Computed values

## Sc3Be2Si2As in R-3m
DFT-r2SCAN results
line resistivity at 8 nm linewidth and 300 K (square cross-section, r2SCAN): 30.2 micro-ohm cm

## tetragonal CsScPd5Te2 in P4/mmm
DFT-r2SCAN results
line resistivity at 8 nm linewidth and 300 K (square cross-section, r2SCAN): 46.6 micro-ohm cm

## TiSi in Cmcm
DFT-r2SCAN results
line resistivity at 8 nm linewidth and 300 K (square cross-section, r2SCAN): 37.2 micro-ohm cm
phonon-limited resistivity–density product at 300 K: 72.8 μΩ cm g/cm³

## rhombohedral RbY3S4 in R-3m
DFT-r2SCAN results
line resistivity at 8 nm linewidth and 300 K (square cross-section, r2SCAN): 70.5 micro-ohm cm

## hexagonal Ti2B2C in P63/mmc
DFT-r2SCAN results
line resistivity at 8 nm linewidth and 300 K (square cross-section, r2SCAN): 29.2 micro-ohm cm

## hexagonal ZrNbB4 in P6/mmm
DFT-r2SCAN results
line resistivity at 8 nm linewidth and 300 K (square cross-section, r2SCAN): 16.6 micro-ohm cm

## hexagonal NaCd2 in P6/mmm
DFT-r2SCAN results
line resistivity at 8 nm linewidth and 300 K (square cross-section, r2SCAN): 19.9 micro-ohm cm

## cubic YPd2Sn in Fm-3m
DFT-r2SCAN results
line resistivity at 8 nm linewidth and 300 K (square cross-section, r2SCAN): 125.4 micro-ohm cm

## hexagonal YPt2B in P6222
DFT-r2SCAN results
line resistivity at 8 nm linewidth and 300 K (square cross-section, r2SCAN): 68.1 micro-ohm cm

## Lu2RhIr in Fm-3m
DFT-r2SCAN results
line resistivity at 8 nm linewidth and 300 K (square cross-section, r2SCAN): 22.6 micro-ohm cm

## tetragonal Ti2ZnAl5 in I4/mmm
DFT-r2SCAN results
line resistivity at 8 nm linewidth and 300 K (square cross-section, r2SCAN): 26.7 micro-ohm cm
charge-carrier thermal conductivity κ_e (300 K): 65 W/(m K)

## tetragonal LaRh2B2C in I4/mmm
DFT-r2SCAN results
line resistivity at 8 nm linewidth and 300 K (square cross-section, r2SCAN): 28.0 micro-ohm cm